Simulation summary

Within DFT (r2SCAN), rhombohedral Fe$_{9}$Mo$_{2}$Sc in R-3m is found to have a ρλ along the worst axis of 17.9 ×10⁻¹⁶ Ω m² and a transport spin polarization of 25 %.

tetragonal Cu$_{4}$Y$_{3}$La in P4/mmm was studied in DFT (r2SCAN), where its ρλ along the worst axis equals 13.1 ×10⁻¹⁶ Ω m².

Within DFT (r2SCAN), tetragonal Ru$_{5}$NbY$_{2}$B$_{2}$ in P4/mbm is found to have a ρλ along the worst axis of 20.8 ×10⁻¹⁶ Ω m².

Within DFT (r2SCAN), La3ScNi8 in R3m is found to have a ρλ along the worst axis of 24.6 ×10⁻¹⁶ Ω m².